As3 Ir4 La2 Sn1 in P-4m2 by r²SCAN → plasma energy 3.55 eV, rms band velocity at the Fermi level 3.98 ×10⁵ m/s, electrical resistivity times electron MFP 16.7 ×10⁻¹⁶ Ω m², lowest free-carrier plasma energy 3.49 eV, max. plasma freq. 3.58 eV, resistivity–mean free path product along the best axis 16.4 ×10⁻¹⁶ Ω m²
BaSrNi3 in P3m1 by r²SCAN+rVV10 → plasma energy 2.85 eV, rms band velocity at the Fermi level 3.44 ×10⁵ m/s, electrical resistivity times electron MFP 23.9 ×10⁻¹⁶ Ω m², lowest free-carrier plasma energy 2.18 eV, max. plasma freq. 3.13 eV, resistivity–mean free path product along the best axis 19.7 ×10⁻¹⁶ Ω m²